Computed values

We ran DFT (r2SCAN) on cubic ReTmSr2O6 (space group No. 225) and found that its B0 is 165 GPa.
We ran DFT (r2SCAN) on Ca2GaGe (space group Amm2) and found that its B0 is 47 GPa.
When trigonal Ga2LaGe2 (space group No. 164) is calculated with DFT (r2SCAN), the B0 is 68 GPa.
We ran DFT (PBEsol) on BaZnCdGa2 (space group Imm2) and found that its B0 is 51 GPa.
When HoAlO3 (space group Pnma) is calculated with DFT (r2SCAN), the B0 is 216 GPa.
When cubic AuZnV6 (space group No. 200) is calculated with DFT (PBEsol), the B0 is 197 GPa.
When orthorhombic BiIn3Ni2 (space group No. 42) is calculated with DFT (PBEsol), the B0 is 93 GPa.
We ran DFT (r2SCAN) on cubic In2Y6C (space group No. 225) and found that its B0 is 60 GPa.
We ran r2SCAN+U on trigonal Cr2GaBaO8 (space group No. 147) and found that its B0 is 38 GPa.
When triclinic Co10Sr12O27 (space group No. 1) is calculated with r2SCAN+U, the B0 is 100 GPa.
When tetragonal ZnAgCaSi2 (space group No. 119) is calculated with DFT (r2SCAN), the B0 is 82 GPa.
We ran PET-MAD-S 1.6 (machine-learned potential) on tetragonal AlZn4Sc5 (space group No. 123) and found that its B0 is 72 GPa.